DFT results

With r2SCAN+rVV10, we obtain for trigonal KPbScBr<sub>6</sub> (No. 163) a main component V<sub>zz</sub> of the EFG tensor at Sc of -0.181 ×10²¹ V/m², an asymmetry parameter η of the Sc EFG tensor of 0.00, an abs(C<sub>Q</sub>) for Sc of 0.961 MHz, a Sc NQR frequency ν<sub>NQR</sub> (highest line) of 0.206 MHz, a main component V<sub>zz</sub> of the EFG tensor at Br of -12.9 ×10²¹ V/m² and an asymmetry parameter η of the Br EFG tensor of 0.39.

With r2SCAN+rVV10, we obtain for monoclinic SrBiAlS<sub>4</sub> (No. 11) an abs(C<sub>Q</sub>) for Bi of 302 MHz, a Bi NQR frequency ν<sub>NQR</sub> (highest line) of 50.0 MHz, a main component V<sub>zz</sub> of the EFG tensor at Al of -0.67 ×10²¹ V/m², an asymmetry parameter η of the Al EFG tensor of 0.18, an abs(C<sub>Q</sub>) for Al of 2.37 MHz and an Al NQR frequency ν<sub>NQR</sub> (highest line) of 0.706 MHz.

With r2SCAN, corrected for spin-orbit coupling, we obtain for tetragonal Tl<sub>2</sub>CdSnSe<sub>4</sub> (No. 121) a formation energy per atom of -0.53 eV atom⁻¹.

With hybrid DFT (HSE06), we obtain for cubic (NH4)2PtCl6 (Fm-3m) a calculated smallest direct gap of 3.02 eV, a calculated band gap with SOC of 2.91 eV and a calculated minimum vertical band gap in the presence of SOC of 2.91 eV.

With DFT (PBEsol), we obtain for monoclinic Sn<sub>4</sub>Ge<sub>2</sub>Se<sub>3</sub>Te<sub>3</sub> (No. 10) (-0.5% equibiaxial strain in (001)) an atomic volume of 26.7 Å³ per atom.

Calculations on monoclinic Pd<sub>8</sub>Si (No. 12) with DFT (r2SCAN) (remark: the magnetic order is undecided) yield a magnetization M of 0.08 μB per atom.

Calculations on CaLaRh4 (F-43m) with DFT (r2SCAN) yield a mean atoms-in-molecules (AIM) charge on Ca of 1.33 e, a mean atoms-in-molecules (AIM) charge on La of 1.42 e and a mean atoms-in-molecules (AIM) charge on Rh of -0.69 e.

Calculations on CsCl-type ZrRu with PBEsol+DMFT yield a maximum long-time d-shell magnetic moment in the paramagnetic phase of 0.000 Bohr magnetons, a largest instantaneous d-shell moment m<sub>inst</sub> of 1.470 Bohr magnetons and a mass enhancement factor of 1.066.